Calculated properties

| Crystal | Space group | Method | Result |
|---|---|---|---|
| KCr$_{3}$Se$_{3}$ | P6$_{3}$/m | DFT-PBE | volumetric mass density 4.78 g/cm^3; ΔE vs. competing phases -53 meV/atom; atomization energy per atom 3.68 eV per atom; density of states at the Fermi level 0.15 per eV per atom |
| CsPaTe$_{3}$ | P6$_{3}$/mmc | r2SCAN+rVV10 | volumetric mass density 5.88 g/cm^3; ΔE vs. competing phases 16 meV/atom; atomization energy per atom 4.16 eV per atom |
| SrCdAsH | P4/nmm | DFT-r2SCAN | volumetric mass density 5.49 g/cm^3; ΔE vs. competing phases 37 meV/atom; atomization energy per atom 2.75 eV per atom |
| Ta$_{4}$V$_{2}$N$_{3}$ | C2/m | DFT-PBEsol | volumetric mass density 13.15 g/cm^3; density of states at the Fermi level 0.47 per eV per atom |
| Pd$_{3}$In | Pm$\bar{3}$m | DFT-r2SCAN | volumetric mass density 11.27 g/cm^3; atomization energy per atom 4.15 eV per atom; density of states at the Fermi level 0.747 per eV per atom |
| Bi2ScO4Br | P4/mmm | DFT-r2SCAN | volumetric mass density 7.65 g/cm^3; ΔE vs. competing phases 30 meV/atom; atomization energy per atom 4.73 eV per atom |
| KScPdSn | F$\bar{4}$3m | DFT-r2SCAN | volumetric mass density 6.06 g/cm^3; ΔE vs. competing phases 476 meV/atom; atomization energy per atom 3.24 eV per atom |
| Ti$_{2}$CH$_{3}$ | P$\bar{3}$m1 | DFT-r2SCAN | volumetric mass density 4.38 g/cm^3; ΔE vs. competing phases 188 meV/atom; atomization energy per atom 4.52 eV per atom; density of states at the Fermi level 0.33 per eV per atom |
| Nb9C8S2 | P-6m2 | DFT-PBE | volumetric mass density 6.65 g/cm^3; ΔE vs. competing phases 36 meV/atom; atomization energy per atom 7.57 eV per atom; density of states at the Fermi level 0.36 per eV per atom |
| antiperovskite Fe3GaN | Pm-3m | DFT-PBE | volumetric mass density 7.68 g/cm^3; ΔE vs. competing phases 15 meV/atom; atomization energy per atom 4.69 eV per atom; density of states at the Fermi level 0.56 per eV per atom |
| K2NiFeO4 | I-4 | r2SCAN+rVV10 | volumetric mass density 3.58 g/cm^3; ΔE vs. competing phases 37 meV/atom; atomization energy per atom 4.45 eV per atom |
| MgI$_{2}$O$_{4}$F$_{4}$ | C2/m | DFT-r2SCAN | volumetric mass density 4.14 g/cm^3; ΔE vs. competing phases 60 meV/atom; atomization energy per atom 3.22 eV per atom |